## VAs2 (P6_422, No. 181)
hybrid DFT (HSE06) results
min. optical phonon freq. at Γ (imag. as negative): -34.97 cm^-1

## SiTe (Cmc2_1, No. 36)
r²SCAN+rVV10 and r²SCAN results
strongest IR peak position: 306 cm^-1
intensity of the strongest IR band: 186 km/mol
total IR intensity: 252 km/mol
highest polar LO phonon frequency: 510 cm^-1

## InTi2N (P6_3/mmc, No. 194), +1.5% (0001) biaxial strain
DFT (r2SCAN) results
lattice parameter a: 3.119 Å
c-axis lattice parameter: 13.85 Å
mass per unit volume: 6.391 g/cm³
avg. NN distance rNN: 2.323 Å
d_min(Ti–first shell): 2.104 Å
longest center-to-vertex distance in the Ti coordination polyhedron: 2.104 Å
measured: unstrained InTi2N (hexagonal, P63/mmc): a = 3.07, c = 13.97 Å, density 6.54 g/cm³ (X-ray density)

## GeTaF7 (P2_1, No. 4)
r²SCAN+rVV10 results
unsigned quadrupole coupling constant (QCC) of Ta: 2226 MHz
highest-frequency Ta NQR line: 464 MHz

## Ga21Ni10Ho4 (C2/m, No. 12)
DFT (r2SCAN) results
resistivity–mean free path product along the worst axis: 70.1 ×10⁻¹⁶ Ω m²

## AlScLa2O6 (P2_1/c, No. 14), substitutional Eu on the La site, in the growth regime where the defect forms most readily
r²SCAN with HSE06 band edges results
defect formation energy at the valence band maximum (q = 0): 0.22 eV
defect formation energy at the valence band maximum (q = -1): 3.22 eV

## Cs3K2ScF9 (P-3m1)
DFT (r2SCAN) results
electron occupation of the 5p subshell per cesium atom: 5.9
normalized first moment of the occupied Cs 5p projected density of states about EF: -4.83 eV
electron occupation of the 3p subshell per potassium atom: 6.0
normalized first moment of the occupied K 3p projected density of states about EF: -9.16 eV
electron occupation of the 3d subshell per scandium atom: 1.1
normalized first moment of the occupied Sc 3d projected density of states about EF: -1.63 eV

## RhRuV2 (Amm2, No. 38)
r²SCAN+SOC results
magnetocrystalline anisotropy energy per unit volume: 0.092 MJ/m³